Computed values

Sc₂Mn₄Si₃C₃ (C2/c) by DFT-r2SCAN => volume 11.7 Å³/atom